Simulation summary

B2 PdIn (+1.6% uniaxial strain along [110], other dimensions held) was studied in r²SCAN, where its density of states within about 0.2 eV of the Fermi energy equals 0.318 states/eV per atom, its average v<sub>F</sub> equals 10.96 10⁵ m/s, its ΔE vs. the undeformed cell equals 2.237 meV atom⁻¹ and its uniaxial stress σ (positive in tension) equals 2.779 GPa.
Within r2SCAN+U, NiAu<sub>2</sub>GaO<sub>6</sub> in C2/c is found to have a total magnetic moment per atom of 0.00 μB/atom.
Within DFT-LDA, Ga<sub>4</sub>SiGeTe<sub>2</sub> in I-4 is found to have a formation energy of -0.13 eV atom⁻¹.
Within r2SCAN+DMFT at 600 K with a fixed double counting, Li<sub>4</sub>Ba<sub>2</sub>Fe<sub>2</sub>Al<sub>2</sub>As<sub>5</sub>P in Pmm2 (double counting: fixed, bands: r2scan, kelvin: 600) is found to have a smaller of the magnetic-ion shares of the valence and conduction band edge states in DMFT, taken as 0 when no gap exists or a wide band sets it of 0.00 %.
Within r²SCAN, LaNi<sub>2</sub>B in P6<sub>2</sub>22 is found to have a formation energy of -0.36 eV atom⁻¹.
Within r²SCAN, La<sub>3</sub>Sc<sub>2</sub>Zn<sub>3</sub> in Immm is found to have a d(log moment)/d(log volume) of 0.98 and a hydrostatic bulk modulus of 48.7 GPa.
Zr<sub>2</sub>Mn<sub>3</sub>Fe in C2 was studied in r²SCAN, where its highest spin moment in any atom-centred sphere equals 3.11 Bohr magnetons.
Within r2SCAN+rVV10, Ti<sub>5</sub>As<sub>2</sub> in C2/m is found to have a ρ<sub>calc</sub> of 5.73 g/cm3, a decomposition energy ΔE<sub>d</sub> (compound minus competing phases) of 42 meV atom⁻¹, a cohesive energy per atom of 5.19 eV atom⁻¹ and a density of states at the Fermi level of 0.77 per eV per atom.
Within SevenNet-0 (machine-learned potential), D019 Ni<sub>3</sub>In (at 12 GPa) is found to have a volume of 12.2 Å^3/atom.
Within r2SCAN + spin-orbit coupling, electrons in GeF2 in P212121 is found to have a thermopower S with 1e+18 carriers/cm³ at 900 K of -730 uV/K, a thermopower S with 1e+19 carriers/cm³ at 900 K of -532 uV/K, a thermopower S with 1e+20 carriers/cm³ at 900 K of -337 uV/K and a thermopower S with 1e+21 carriers/cm³ at 900 K of -164 uV/K.
LiTaOsSn in F-43m was studied in r²SCAN, where its ρ<sub>calc</sub> equals 13.07 g/cm3, its average nearest-neighbour interatomic distance equals 2.737 Å, its a-axis lattice constant equals 6.321 Å and its ⟨d<sub>NN</sub>⟩ (Sn site, 8-fold coordination) equals 2.737 Å.
Ga incorporated on the Zn sublattice (Ga<sub>Zn</sub>) (site 5 of 5) in Mg<sub>3</sub>Zn<sub>5</sub>S<sub>5</sub>Te<sub>3</sub> in P3m1 (1 in 15) was studied in r²SCAN (remark: doubtful: the moment doesn't fit the electron count, so bands are partly filled on this k-mesh), where its net spin magnetic moment per cell equals 0.875 Bohr magnetons and its largest single-site spin moment (m<sub>max</sub>) equals 0.207 Bohr magnetons.
rock-salt BaO in Fm-3m was studied in rev-vdW-DF2, where its volume equals 21.1 Å^3/atom.
Mn<sub>3</sub>ZnCN in P-3m1 was studied in r²SCAN (remark: metallic, and in good metals electrons carry most of the heat), where its B/G equals 1.39, its longitudinal speed of sound equals 6.45 km/s, its transverse sound velocity equals 3.91 km/s, its mean acoustic wave velocity equals 4.32 km/s, its Θ<sub>D</sub> equals 583 K and its κ<sub>ph</sub>,min equals 1.6 W/mK.
Within r²SCAN, Ca<sub>2</sub>GaVO<sub>6</sub> in P2<sub>1</sub>/c is found to have a C<sub>46</sub> of -0.4 GPa.
PbZr0.25Sn0.75O3/SrHf0.75Sn0.25O3 on KTaO3(001) was studied in a dielectric-dependent hybrid + spin-orbit coupling (remark: this method failed a lab check: barrier for electrons), where its conduction band offset of SrHf<sub>0.75</sub>Sn<sub>0.25</sub>O<sub>3</sub> with respect to PbZr<sub>0.25</sub>Sn<sub>0.75</sub>O<sub>3</sub> equals 2.410 eV.